Q: What does r2SCAN give for barium ruthenium germanide (BaRu$_2$Ge$_2$) in Fddd?
A: The atomic volume is 21.6 Å3/atom.

Q: What does r2SCAN give for ZnSiN2 in I-42d (-1% biaxial strain in the (110) plane)?
A: The static k value is 9.1.

Task: estimate the r2SCAN+rVV10 result for super-Cmcm InSb.
Answer: magnetic moment per atom 0.00 μB/atom

Task: estimate the r2SCAN+U result for the (0001) surface of InAlVF6 in P312 (ending in half a plane of In over 3 F, from the bulk band edges).
Answer: surface electron affinity 2.01 eV

Task: estimate the r2SCAN+D3(BJ) result for Ga$_2$TeS in R3m (-3% [1$\bar{1}$00] uniaxial strain).
Answer: calculated smallest valence-to-conduction band gap at the same k-point 0.856 eV

Task: estimate the r2SCAN result for intermetallic V$_4$Mo$_3$Rh in Pmmm.
Answer: 3d orbital population per V atom (occupied states) 3.8, band center ε_3d − E$_F$ of occupied V states -2.03 eV, 4d orbital population per Mo atom (occupied states) 5.4, band center ε_4d − E$_F$ of occupied Mo states -2.39 eV, 4d orbital population per Rh atom (occupied states) 8.2 and band center ε_4d − E$_F$ of occupied Rh states -3.70 eV

Task: estimate the r2SCAN+rVV10 with HSE06 band edges result for cubic GaSb(110) with an orthorhombic Al$_2$TiO$_5$(010) overlayer.
Answer: VBO (Al$_2$TiO$_5$ relative to GaSb) -4.13 eV and CBO (Al$_2$TiO$_5$ relative to GaSb) -0.02 eV

Task: estimate the r2SCAN result for Pt4AuIn in P21/m.
Answer: mean Bader atomic volume of platinum 17.0 Å³, mean Bader atomic volume of gold 16.7 Å³ and mean Bader atomic volume of indium 13.0 Å³